Calculated properties

Bi2HfMgO6 (space group R3) by r²SCAN => root mean square atomic displacement (Bi, ∥ c, 298 K) 0.081 Å, root mean square atomic displacement (Bi, ⊥ c, 298 K) 0.092 Å, root mean square atomic displacement (Mg, ∥ c, 298 K) 0.085 Å, root mean square atomic displacement (Mg, ⊥ c, 298 K) 0.080 Å, root mean square atomic displacement (Hf, ∥ c, 298 K) 0.075 Å, root mean square atomic displacement (Hf, ⊥ c, 298 K) 0.073 Å
CuPt3Y2 (space group P6_3/mmc) by r²SCAN => mean atomic volume 18.1 Å³ per atom
CaFe3Al9 (space group C2/m) by r²SCAN => second-order elastic constant C44 91.6 GPa, second-order elastic constant C55 63.7 GPa, second-order elastic constant C66 70.2 GPa, second-order elastic constant C15 4.2 GPa, second-order elastic constant C25 -11.7 GPa, second-order elastic constant C35 2.1 GPa
GeMoSi (space group Cmmm) by HISS+SOC => calculated VBM–CBM gap 0.00 eV